DFT results

DFT-r2SCAN gives Au$_3$Ag$_4$ (space group #71) ([100] axis strained uniaxially by +1.5%) an average volume per atom of 17.5 Å³ per atom.
DFT-r2SCAN predicts that Y2CoAuC (space group P4/mmm) has an average volume per atom of 18.2 Å³ per atom.
DFT-r2SCAN gives Cs$_2$RbCdH$_5$ (space group #140) (remark: has imaginary modes) a max. phonon frequency of 1422 cm^-1.
DFT-r2SCAN gives LaMg$_2$NbN$_4$ (space group #31) a hole mass along the a-axis of 0.84 mₑ, a m$_h$* along b of 3.8 mₑ and a hole effective mass along [001] of 13 mₑ.
r2SCAN + SOC predicts that holes in Ag2AlBO4 (space group I-4) (remark: The undoped crystal's own electrons and holes change the coefficient by 10 μV/K or more up to 10¹⁸ per cm³ at 900 K, and the second set's often at heavier doping and lower temperature too. Those values hang on the gap, and on giving electrons and holes the same relaxation time. r2SCAN usually makes a gap too narrow. HSE06 gives these bands a gap of 2.44 eV; The holes are so heavy that they may hop rather than move in bands, which the calculation assumes) has a S (300 K, doping 1e+18 cm⁻³) of 828 uV/K, a S (300 K, doping 1e+19 cm⁻³) of 629 uV/K, a S (300 K, doping 1e+20 cm⁻³) of 431 uV/K and a S (300 K, doping 1e+21 cm⁻³) of 232 uV/K.
DFT-r2SCAN predicts that Sr$_2$AgGa$_3$Sn$_4$ (space group #115) has a total DOS at the Fermi energy calculated with SOC of 0.28 per eV per atom.
r2SCAN+rVV10 predicts that C$_6$H$_{12}$Cl$_2$GeSe$_2$ (space group #36) has a CBM effective mass of 1.40 mₑ.
DFT-r2SCAN gives Y$_2$Ga$_3$Si (space group #25) a real part of the dielectric function at 633 nm of 4.4 and an Im(ε) at 633 nm of 34.
DFT-r2SCAN predicts that Ca3CuIn3Si2 (space group P-62m) has a shear modulus of elasticity of 42.7 GPa, a Young modulus of 103 GPa, a Poisson's ratio (μ) of 0.21, a ρ of 4.81 g/cm^3, a bulk modulus of 58.7 GPa and a universal anisotropy factor A$_U$ of 0.08.
r2SCAN+rVV10 gives C$_{10}$H$_{10}$Cl$_2$O$_3$ (space group #4) a computed electronic band gap of 4.12 eV.
DFT-HSE06 gives Sr$_2$CuAsP (space group #59) a computed electronic band gap of 0.00 eV.
DFT-r2SCAN predicts that Sc$_8$PtIn$_3$ (space group #186) has an EFG tensor eigenvalue V$_{zz}$ for In of 5.24 ×10²¹ V/m², an electric field gradient asymmetry η at the indium nucleus of 0.76, a magnitude of C$_Q$(In) of 97.8 MHz and a max. NQR freq. (In) of 15.5 MHz.
DFT-r2SCAN gives RbPbMoO5 (space group C2/c) an imaginary dielectric function ε$_2$ (interband only) at 0.5 eV of 4.6, an imaginary dielectric function ε$_2$ (interband only) at 0.75 eV of 0.77, an imaginary dielectric function ε$_2$ (interband only) at 1 eV of 0.26, an imaginary dielectric function ε$_2$ (interband only) at 1.25 eV of 0.12, an imaginary dielectric function ε$_2$ (interband only) at 1.5 eV of 0.07 and an imaginary dielectric function ε$_2$ (interband only) at 2 eV of 0.05.
DFT-r2SCAN predicts that YMg$_6$Ag$_2$ (space group #123) has a heat of formation of -0.11 eV/atom.
DFT-r2SCAN predicts that SnMoO4 (space group I41md) has an imaginary dielectric function ε$_2$ (interband only) at 3 eV of 0.63 and an imaginary dielectric function ε$_2$ (interband only) at 5 eV of 3.9.
DFT-HSE06 gives K$_3$CuSn$_2$Si$_2$ (space group #59) a computed smallest direct gap of 1.15 eV and a ρ of 2.98 g/cm^3.